With PBEsol, we obtain for silicon on the arsenic site in RaCd2As2 (space group P-3m1) (16.7% Si-doped) (remark: doubtful) a net magnetic moment of the simulation cell (spin only) of 0.124 μ_B and a highest spin moment of any atom of 0.018 μ_B.
With PBEsol, we obtain for Sb substituting for Be in BeO (space group P42/mnm) (1 in 32) a net magnetic moment of the simulation cell (spin only) of 1 μ_B and a highest spin moment of any atom of 0.152 μ_B.
Calculations on nitrogen on the oxygen site (site 1 of 3) in SiO2 (silica) (space group Pnnm) (3.12% N-doped) with optB88-vdW yield a net magnetic moment of the simulation cell (spin only) of 1 μ_B and a highest spin moment of any atom of 0.825 μ_B.
With mBEEF, we obtain for ruthenium on the titanium site in ilmenite-type magnesium titanate (sublattice concentration 1/14) a net magnetic moment of the simulation cell (spin only) of 1.999 μ_B and a highest spin moment of any atom of 1.555 μ_B.
With TASK, we obtain for the neutral gallium vacancy (site 4 of 4) in Ga4Al3N7 (space group Cm) (supercell size: 28 atoms) a net magnetic moment of the simulation cell (spin only) of 3 μ_B and a highest spin moment of any atom of 0.553 μ_B.
With PBEsol, we obtain for W substituting for Hf in HfO2 (space group P42/nmc) (12.5% W) a net magnetic moment of the simulation cell (spin only) of 2 μ_B and a highest spin moment of any atom of 1.046 μ_B.
Calculations on zinc on the bismuth site in eulytite (bismuth orthosilicate) (sublattice concentration 1/8) with r2SCAN yield a net magnetic moment of the simulation cell (spin only) of 1 μ_B and a highest spin moment of any atom of 0.056 μ_B.
Calculations on a neutral Pd vacancy in Rb2PdF3Br (space group Amm2) (28-atom cell) with PBEsol yield a net magnetic moment of the simulation cell (spin only) of 2 μ_B and a highest spin moment of any atom of 0.484 μ_B.